1. rock salt BaTe: r²SCAN cell volume V (8 atoms) 352.3 Å³
2. Cu3AgGe2S4Te2 in P1: PBE0-1/3+SOC volume of the conventional unit cell (Z = 1) 265.8 Å³, volume per atom 22.15 Å³
3. BaPd2 in Imma: r2SCAN+rVV10 unit cell volume 282.7 Å³, number of formula units Z 4
4. Pd2NiGa in P4/mmm: PET-OMat-S (machine-learned potential) cell volume (Z = 1) 55.54 Å³
5. ZrSi3C2Ge2 in P3m1: r2SCAN+rVV10 unit cell volume 120.5 Å³, number of atoms in the cell 8
6. ScAu2Zn in Fm-3m: GGA-PBEsol unit cell volume (Z = 4) 271.5 Å³
7. AlZn2SbO6 in R3: optB88-vdW cell volume (hexagonal axes, 30 atoms) 317.4 Å³
8. GaAl2N3 in Cc: r²SCAN unit cell volume 257.5 Å³, number of formula units Z 4, volume per atom 10.73 Å³
9. 2H-WSe2: PBE+D3(BJ) unit cell volume (6 atoms) 119.2 Å³
10. Rh3Si in P4/mmm: HSE (remark: doubtful) cell volume V (4 atoms) 53.30 Å³
11. Na3F2Cl in C2/m: r²SCAN unit cell volume 371.1 Å³, number of formula units Z 4
12. Hf2PdAu3 in P4mm: HSE unit cell volume 107.8 Å³, number of formula units Z 1, volume per atom 17.96 Å³
13. YNi in Pm-3m: GGA-PBE cell volume 38.88 Å³, number of formula units Z 1
14. Mg3In in P6_3/mmc: SCAN unit cell volume 175.2 Å³, number of formula units Z 2
15. LaMoO4 in I4_1/a: r2SCAN+U unit-cell volume (24 atoms) 341.5 Å³, volume per atom 14.23 Å³
16. BaTiSeS2 in C222_1: HSE volume of the unit cell (Z = 4) 485.4 Å³